Calculations on monoclinic Lu₁₄O₄₇Si₁₄ in Cm (compare: mixture) with PBEsol against the same mixture relaxed again yield a PBEsol energy relative to the mixture of competing phases of 36 meV/atom.